Computed values

Nb-V-Fe compound Nb6VFe (I4/mmm, #139)
functional: r2SCAN
volume per atom: 16.6 Å³/atom

Ca3Sn2N2 (P21/m)
functional: r2SCAN
Sn 5s orbital occupancy per atom: 1.5
EF-referenced center of mass of the occupied Sn 5s partial DOS: -7.09 eV
Sn 5p orbital occupancy per atom: 2.7
EF-referenced center of mass of the occupied Sn 5p partial DOS: -2.54 eV
N 2p orbital occupancy per atom: 4.6
EF-referenced center of mass of the occupied N 2p partial DOS: -2.58 eV

Sn(110) grown on Nb2GaC(0001)
functional: r2SCAN+rVV10
work of separation: 3.23 J/m²
minimum distance across the interface d_min: 2.87 Å
work function of Sn minus that of Nb2GaC: -0.26 eV

strontium germanide Sr5Ge4 (Pnma, #62)
functional: r2SCAN
mean atoms-in-molecules (AIM) basin volume for Sr: 22.3 Å3
mean atoms-in-molecules (AIM) basin volume for Ge: 42.6 Å3

LiBa4Sb3O12 (Im-3m)
functional: r2SCAN
minimum Sb–O interatomic distance: 1.90 Å
minimum Li–O interatomic distance: 2.22 Å
minimum Ba–O interatomic distance: 2.91 Å

magnesium nickel oxide MgNi2O3 (Immm, #71), transition: Néel
functional: r2SCAN disordered spins
molecular-field Néel point from a spin-disorder calculation: 498 K

SbS2 (C2/m), started as C2/m
functional: r2SCAN+D3(BJ)
theoretical minimum vertical band gap: 1.650 eV

film of RuAl(110) on baddeleyite-structured ZrO2(001)
functional: r2SCAN+rVV10
remark: this method failed a lab check: a work of adhesion's change between two substrates
work of separation: 1.87 J/m²
work of adhesion Wad (at most 2γ_metal): 1.87 J/m²
Young–Dupré contact angle: 108 deg

scandium zirconium oxide Sc3ZrO (Pm-3m, #221), using the Y3ZrO cell parameters
functional: PBEsol
density of states N(E) averaged over approximately EF ± 0.2 eV: 1.777 states/eV per atom

Sr-Ca-Sn compound SrCaSn2 (Pmc21, #26)
functional: r2SCAN
intraband plasma frequency: 2.02 eV
rms electron group velocity at EF: 3.58 ×10⁵ m/s
ρ0 × λ: 48.9 ×10⁻¹⁶ Ω m²
ħω_p,min: 1.53 eV
highest plasma frequency ωp in any direction: 2.43 eV
ρ0λ along the best axis: 44.9 ×10⁻¹⁶ Ω m²

Ca-Ag-Sn compound CaAgSn (P-6m2, #187)
functional: r2SCAN
ρ × λ (worst axis): 46.4 ×10⁻¹⁶ Ω m²

CdPbBr2I2 (C2/m, #12)
functional: r2SCAN+rVV10
volume per atom: 35.7 Å³/atom

Rh-Sn compound Rh2Sn (Pnma, #62)
functional: vdW-DF3-opt2
density of states N(E) averaged over approximately EF ± 0.4 eV: 0.744 states/eV per atom

NiAs-type molybdenum mononitride (P63/mmc, #194), (10-11) surface, top layer a half-occupied layer of Mo, then N
functional: r2SCAN
electron work function: 3.95 eV
measured: MoN (phase not stated): work function = 5.33 eV (capacitor top electrode material)

In3SbSe6 (P21/m, #11)
functional: r2SCAN+rVV10 shifted to the HSE06 gap
theoretical onset–gap separation (E_onset − E_gap): 0.27 eV
optical absorption edge at 10 μm⁻¹ (direct transitions only): 1.63 eV
direct-transition absorption coefficient α(589 nm): 22 per μm
η_max of an ideal 0.5 μm thick solar cell (direct transitions only): 25.4 %

sodium potassium oxide NaKO (R3m, #160)
functional: HSE06+BSE
EB of the lowest-lying direct exciton: 0.681 eV
photon energy of the first optically allowed exciton resonance: 2.288 eV